SevenNet-0 (machine-learned potential) predicts that orthorhombic ScHfAs (No. 25) has a unit-cell volume (Z = 2) of 118.4 Å³ and a volume per atom of 19.73 Å³. PET-OMat-S (machine-learned potential) gives CoPt4Ni (P4/mmm) a unit cell volume of 84.76 Å³, a number of atoms in the cell of 6 and a volume per atom of 14.13 Å³. r²SCAN predicts that trigonal GdCmO3 (No. 156) has a volume of the conventional unit cell of 73.05 Å³ and a number of atoms in the cell of 5. GGA-PBE predicts that rock-salt chromium mononitride (remark: not the ground state) has a volume of the unit cell of 71.48 Å³ and a number of atoms in the cell of 8. GFN1-xTB (tight binding) predicts that rhombohedral ordered Ga0.75Al0.25As (No. 160) has a cell volume (hexagonal axes) of 562.4 Å³ and a number of atoms in the cell of 24. HSE gives rhombohedral Ta2NaKO6 (No. 160) a volume of the unit cell (hexagonal axes) of 374.4 Å³, a number of atoms in the cell of 30 and a volume per atom of 12.48 Å³. r2SCAN+rVV10 gives monoclinic NbKBr6 (No. 15) a unit cell volume (Z = 4) of 1023 Å³ and a volume per atom of 31.96 Å³. RPBE predicts that columbite cobalt niobate has a cell volume V of 429.5 Å³ and a number of formula units Z of 4.